KMn(HCO2)3 [C2/c] by r2SCAN+U -> distance between the nearest hydrogen and carbon atoms 1.11 angstrom, distance between the nearest carbon and oxygen atoms 1.25 angstrom, distance between the nearest manganese and oxygen atoms 2.18 angstrom, distance between the nearest potassium and oxygen atoms 2.77 angstrom
HfCoNiSi3 [R3m] by r2SCAN+rVV10 -> DOS within ~0.2 eV of EF 0.313 states/eV per atom
NiSe6IBr [P1] by vdW-DF -> theoretical energy band gap 0.34 eV
Na3AlH6 [P2_1/c], holes by r2SCAN with spin–orbit coupling -> S (900 K, doping 1e+18 cm⁻³) 745 μV K⁻¹, S (900 K, doping 1e+19 cm⁻³) 547 μV K⁻¹, S (900 K, doping 1e+20 cm⁻³) 350 μV K⁻¹, S (900 K, doping 1e+21 cm⁻³) 164 μV K⁻¹
wurtz-stannite Cu2MgSiSe4 by hybrid DFT (HSE06) -> theoretical energy band gap 2.11 eV
ZnBeS2 [Pmn2_1] by DFT (r2SCAN) -> root-mean-square displacement of zinc atoms along a at 298 K 0.095 angstrom, √⟨u_b²⟩ of Zn at 298 K 0.092 angstrom, rms vibrational amplitude of zinc in the c direction at 298 K 0.094 angstrom, root-mean-square displacement of beryllium atoms along a at 298 K 0.093 angstrom, √⟨u_b²⟩ of Be at 298 K 0.090 angstrom, rms vibrational amplitude of beryllium in the c direction at 298 K 0.091 angstrom
(110) ScTi2Cu4 surface [I4/mmm], ScTi2Cu4 termination above ScTi2Cu4 by DFT (r2SCAN) -> out-of-plane displacement of outer scandium atoms (positive away from the slab centre) 0.28 angstrom, out-of-plane displacement of outer titanium atoms (positive away from the slab centre) -0.21 angstrom, out-of-plane displacement of outer copper atoms (positive away from the slab centre) -0.07 angstrom
YScPd [Pnma] by DFT (r2SCAN) -> phonon energy at 50% accumulation of the 77 K electrical resistivity 9.7 meV